Crystal  Space group  Theory  Result
ZrIr  Cmcm  DFT (r2SCAN)  elastic tensor component C11 263 GPa; elastic tensor component C12 142 GPa; elastic tensor component C13 188 GPa; elastic tensor component C22 287 GPa; elastic tensor component C23 156 GPa; elastic tensor component C33 285 GPa
CaNbO4  P-1  DFT (r2SCAN)  elastic tensor component C45 -20.5 GPa; elastic tensor component C46 -0.7 GPa; elastic tensor component C56 -4.5 GPa